r2SCAN predicts that Mg5Zr3 [P4/mmm] has a modulus of rigidity of 34.0 GPa, an elastic modulus (E) of 84.8 GPa, a lateral contraction ratio ν of 0.25, a density ρ of 3.62 g/cm^3, an inverse volume compressibility of 55.3 GPa and a universal elastic anisotropy index of 1.7.
r²SCAN+U predicts that Na3NiCo3O8 [R-3m, No. 166] has a modulus of rigidity of 87.6 GPa, an elastic modulus (E) of 217 GPa, a lateral contraction ratio ν of 0.24, a density ρ of 4.87 g/cm^3, an inverse volume compressibility of 130 GPa and a universal elastic anisotropy index of 1.2.
r2SCAN predicts that TbNi2B2C [I4/mmm, No. 139] has a modulus of rigidity of 80.9 GPa, an elastic modulus (E) of 213 GPa, a lateral contraction ratio ν of 0.32, a density ρ of 7.96 g/cm^3, an inverse volume compressibility of 195 GPa and a universal elastic anisotropy index of 0.42.
r²SCAN+rVV10 predicts that BaS2 [C2/c] has a modulus of rigidity of 14.0 GPa, an elastic modulus (E) of 37.7 GPa, a lateral contraction ratio ν of 0.34, a density ρ of 3.82 g/cm^3, an inverse volume compressibility of 39.8 GPa and a universal elastic anisotropy index of 0.87. When it is measured, the density is 3.84 g/cm³ (YbS2 type, single crystal, X-ray density, X-ray diffraction).
r2SCAN gives C14 CeOs2 [P63/mmc, No. 194] a modulus of rigidity of 27 GPa and an elastic modulus (E) of 77 GPa.
r2SCAN gives calcium metavanadate [C2/m, No. 12] a modulus of rigidity of 29 GPa and an elastic modulus (E) of 68 GPa.
r2SCAN gives SrPt2Ga5 [Immm, No. 71] a modulus of rigidity of 41.5 GPa, an elastic modulus (E) of 107 GPa, a lateral contraction ratio ν of 0.29, a density ρ of 9.06 g/cm^3, an inverse volume compressibility of 84.5 GPa and a universal elastic anisotropy index of 0.17.
r2SCAN predicts that ScAg2Sn [Pmmn, No. 59] has a modulus of rigidity of 29.0 GPa, an elastic modulus (E) of 77.5 GPa, a lateral contraction ratio ν of 0.34, a density ρ of 7.82 g/cm^3, an inverse volume compressibility of 74.1 GPa and a universal elastic anisotropy index of 1.2.
r2SCAN gives W5MoAl2 [P-4m2, No. 115] a modulus of rigidity of 150 GPa, an elastic modulus (E) of 378 GPa, a lateral contraction ratio ν of 0.26, a density ρ of 14.5 g/cm^3, an inverse volume compressibility of 262 GPa and a universal elastic anisotropy index of 0.25.
r2SCAN gives BaCdTe2 [Pnma, No. 62] a modulus of rigidity of 14 GPa and an elastic modulus (E) of 36 GPa.
r2SCAN gives Li5Si3B12 [I-4m2, No. 119] a modulus of rigidity of 64 GPa and an elastic modulus (E) of 160 GPa.
r2SCAN gives BaMg2Si2O7 [Cmcm, No. 63] a modulus of rigidity of 33 GPa and an elastic modulus (E) of 88 GPa.